Measured properties

compound	Sommerfeld coefficient (measured) [mJ/(mol K²)]
Mg2Si0.3Sn0.7 (polycrystal, 1.7e+20 carriers per cm³, n-type, Sb-doped, Mg excess)	0.549
Ti0.75Mo0.25 (β)	7
Sc (P63/mmc, α (hcp), high purity, electrotransport refined; measured at 1-20 K)	10.337
UCu5 (extrapolated from above the Neel temperature)	199.8
Ti (P63/mmc, hcp, determined near 4 K)	3.36
Nb (rough value)	8.37
Zr0.5Nb0.5 (bcc)	8.3
URu2Si2 (below the 17.5 K transition)	50
W (Im-3m, A2 (bcc))	0.95
UPt3 (hexagonal)	432
UCd11 (from fit above 8 K, above the magnetic transition)	840
Ti0.2Ta0.8S2 (linear fit, low-temperature points deviate upward)	1.401
Nb0.062Mo0.251Re0.202Ru0.374Rh0.110 (P63/mmc, hcp)	4.146
Ba (Im-3m, bcc)	2.72
Sn (normal state)	1.8
Cr	1.54
CeCu2Si2 (normal state, extrapolated to 0 K)	600
V (Im-3m, bcc)	9.2
UPt3 (approximate, normal state)	448
UBe13	1180.1
CeRu2Si2 (I4/mmm, polycrystal, ThCr2Si2 type, extrapolated to 0 K)	320
La (low temperature)	10
CoSi (P213, B20)	1.1
SN (polysulfur nitride (SN)x, normal state)	0.25
Li0.12ZrNCl	1.002
PuBe13 (approximate C/T limit as T approaches 0 K, enhanced)	330
PbMo6S8 (Chevrel phase)	105
ZrNi2Ga (Heusler)	17.32
NiS1.5Se0.5 (metallic, near metal-insulator transition, x approximate)	30
Mo0.59C0.41 (Fm-3m, polycrystal, alpha-MoC1-x, B1 (NaCl type), contains a little eta-MoC1-x; from entropy balance)	2.6
Ga (normal state, superconductivity quenched by magnetic field below Tc)	0.6
LaIrSi3	4.5